r2SCAN+rVV10 predicts that the titanium telluride Ti₃Te₄ in C2/m has a saturation magnetization of 0.022 T and a DOS spin polarization at EF of -25 %.
r2SCAN+rVV10 predicts that La₄CICl₄ in C2/m has a saturation magnetization of 0.023 T and a DOS spin polarization at EF of -32 %.